Task: estimate the r²SCAN+D3(BJ) result for C4N5Se3 (space group P-1) (under biaxial strain of +2% in the (001) plane).
Answer: volume 15.0 Å³ per atom

Q: What does r²SCAN give for LaAgSn2 (space group P4/nmm)?
A: The resistivity times mean free path along worst axis is 41.7 ×10⁻¹⁶ Ω m².

Task: estimate the r²SCAN+rVV10 result for 1L-HfS2/1L-BiITe.
Answer: binding energy 12.5 meV/Å², spacing 3.49 Å and interface dipole 0.0811 eV

Task: estimate the MACE-MPA-0 (machine-learned potential) result for Ni3Co4 (space group I4/mmm).
Answer: volume 11.1 Å³ per atom

Q: What does M06-2X give for Th2N2Se (space group P-3m1)?
A: The computed band gap is 4.89 eV.

Task: estimate the PBEsol+DMFT result for NiS (space group Fm-3m).
Answer: largest lasting moment of a d shell in the paramagnet 0.183 μB, largest instantaneous moment of a d shell 1.074 μB and mass enhancement of the quasiparticles 1.530

Q: What does r²SCAN+rVV10 give for tetragonal CuGaS2 (101)/MgAgAs-type HoAuSn (110)?
A: The work of separation is 1.36 J/m², the shortest distance across is 2.47 Å and the interface dipole is 0.98 eV.

Q: What does r²SCAN give for Co2PdAuGe2 (space group Amm2)?
A: The bulk modulus is 141 GPa.

Q: What does r²SCAN+rVV10 give for K4BaV2S8 (space group Ibam)?
A: The hole mass (along b) is 1.1 m_e, the hole mass (along a) is 2.4 m_e and the hole mass (along c) is 8.6 m_e.

Task: estimate the GLLB-SC result for SiTe (space group Cmc21) (uniaxially strained by +1.5% along [001]).
Answer: mean electron effective mass 0.24 electron masses

Task: estimate the r²SCAN+rVV10 result for HgBiAs (space group Cmcm).
Answer: mean Bader charge (Hg) -0.06 e, mean Bader charge (Bi) 0.59 e and mean Bader charge (As) -0.53 e

Task: estimate the r²SCAN+U result for Ba3Cu3Sc4O12 (space group I4/mcm).
Answer: electrons per atom (filled shells, O 2p) 5.1 and band centre from the valence band top (filled shells, O 2p) -2.34 eV

Q: What does r²SCAN+U give for Ti2O3 (space group C2/c)?
A: The computed Kane energy of the transition across the least direct gap is 0.02 eV, the computed height of the onset of absorption above the band gap is 0.10 eV, the birefringence at 589 nm is 0.183 and the refractive index at 589 nm is 2.33.

Task: estimate the r²SCAN+rVV10 result for (C4H4N2)(C6H2O4Cl2) (space group P-1).
Answer: mean Bader basin volume (C) 8.8 Å³, mean Bader basin volume (H) 4.4 Å³, mean Bader basin volume (O) 16.2 Å³, mean Bader basin volume (N) 14.5 Å³ and mean Bader basin volume (Cl) 27.8 Å³

Q: What does r²SCAN+U give for Ba4Mn3TiO12 (space group R-3m)?
A: The mean on site force constant (Ba) is 113 N/m, the mean on site force constant (Mn) is 438 N/m, the mean on site force constant (Ti) is 255 N/m and the mean on site force constant (O) is 179 N/m.

Q: What does r²SCAN give for Zr3SiC (space group Cmcm)?
A: The electron phonon coupling lambda is 0.39, the three lowest branches share of lambda is 18 %, the superconducting temperature is 0.36 K, the superconducting temperature anisotropic is 0.37 K, the superconducting temperature by McMillan's formula is 0.41 K and the superconducting temperature by Allen and Dynes formula is 0.42 K.